At the rev-vdW-DF2 level, AlGePo (R-3m) shows a conventional cell volume (hexagonal axes) of 542.7 Å³ and a number of formula units Z of 6. According to GGA-PBEsol, Mo3TaC2N2 (R-3m) has a conventional cell volume (hexagonal axes, Z = 3) of 246.8 Å³. At the GGA-PBEsol level, AlSb (F-43m) shows a conventional cell volume (8 atoms) of 234.8 Å³ and a volume per atom of 29.35 Å³. At the SG4 level, NiRhSi4 (P4/mmm) shows a conventional cell volume of 83.12 Å³, a number of atoms in the cell of 6 and a volume per atom of 13.85 Å³. At the r2SCAN+rVV10 level, NH4GeCl3 (Pna2_1) shows a conventional cell volume of 593.3 Å³ and a number of atoms in the cell of 36. At the GGA-PBEsol level, TaCu (Pm-3m) shows a conventional cell volume (2 atoms) of 29.30 Å³ and a volume per atom of 14.65 Å³. At the PW91 level, La2ScAlO6 (P4/mmm) shows a conventional cell volume of 122.1 Å³, a number of formula units Z of 1 and a volume per atom of 12.21 Å³. According to PET-OMat-S (machine-learned potential), Ag4SiGeTe6 (Cm) has a conventional cell volume of 763.1 Å³, a number of atoms in the cell of 24 and a volume per atom of 31.80 Å³. According to WC, bismuth nickelate (Pm-3m) has a conventional cell volume (5 atoms) of 53.76 Å³. At the PET-OMat-S (machine-learned potential) level, GeSiCSn (Cm) shows a conventional cell volume of 444.3 Å³ and a number of formula units Z of 6. According to PET-OMat-S (machine-learned potential), PtAuSn2 (P-3m1) has a conventional cell volume (4 atoms) of 88.75 Å³ and a volume per atom of 22.19 Å³. At the GGA-PBEsol level, LuPdAl (P-62m) shows a conventional cell volume of 167.0 Å³, a number of formula units Z of 3 and a volume per atom of 18.55 Å³.